According to r2SCAN+rVV10, gallium(I) fluoride (P4/nmm, no. 129) has a unit cell volume (4 atoms) of 60.60 Å³ and a volume per atom of 15.15 Å³. At the MACE-MPA-0 (machine-learned potential) level, CGSe (P4/mmm, no. 123) shows a unit cell volume of 75.94 Å³, a number of formula units Z of 1 and a volume per atom of 18.98 Å³. According to hybrid DFT (HSE06), Ca2Ag3 (P-3m1) has a unit cell volume (Z = 1) of 136.2 Å³. According to HSEsol, Cs₃SbS₃ (R3c, no. 161) has a unit cell volume (hexagonal axes, Z = 6) of 1602 Å³. At the DFT (PBEsol) level, LaRuGe (P4/nmm, no. 129) shows a unit cell volume of 128.3 Å³, a number of formula units Z of 2 and a volume per atom of 21.39 Å³. According to DFT (PBE), Ti (P6/mmm) has a unit cell volume of 51.56 Å³ and a number of atoms in the cell of 3. At the r2SCAN+U level, Rb₂CuCr₄O₁₄·2H₂O (P-1, no. 2) shows a unit cell volume (Z = 1) of 381.0 Å³. According to r2SCAN+rVV10, CsLa₇Al₄Ge₄As₂Te₂ (R-3m, no. 166) has a unit cell volume (hexagonal axes) of 1675 Å³ and a number of atoms in the cell of 60. According to DFT (r2SCAN), SbLaO₃ (R3m, no. 160) has a unit cell volume (hexagonal axes) of 308.9 Å³ and a number of atoms in the cell of 15. At the DFT (PBEsol) level, TiIrGe (Pnma, no. 62) shows a unit cell volume of 180.0 Å³ and a number of formula units Z of 4. At the PET-OMat-S (machine-learned potential) level, GeSi₂ (P-3m1, no. 164) shows a unit cell volume of 128.3 Å³ and a number of formula units Z of 2. At the PET-OMat-S (machine-learned potential) level, Sr2NiO3I (P4/nmm) shows a unit cell volume (Z = 2) of 275.9 Å³. According to DFT (r2SCAN), TaRu₅Si₄ (P4/mmm, no. 123) has a unit cell volume (Z = 1) of 130.0 Å³ and a volume per atom of 13.00 Å³. According to DFT (r2SCAN), RbPbF3 (R3m) has a unit cell volume (hexagonal axes) of 324.6 Å³ and a number of formula units Z of 3. According to DFT (PBEsol), MoFeP (Pnma, no. 62) has a unit cell volume (Z = 4) of 141.5 Å³ and a volume per atom of 11.79 Å³. According to HISS, Pd₃Ni₃Ag₂AuIn₆ (R3, no. 146) has a unit cell volume (hexagonal axes, Z = 3) of 809.0 Å³ and a volume per atom of 17.98 Å³.